Calculated properties

According to DFT-PBEsol, AsGa2P [#29] (superlattice, 2/2 stacking) has a conduction-band effective mass of 0.15 m0.
According to DFT-r2SCAN, Eu2RuH6 [Fm-3m] has a conduction-band effective mass of 1.10 m0.
According to r2SCAN+rVV10, Br4Cs5I [#139] has a conduction-band effective mass of 0.39 m0.
At the DFT (LDA) level, BrCl3Li3Na [#221] shows a conduction-band effective mass of 0.39 m0.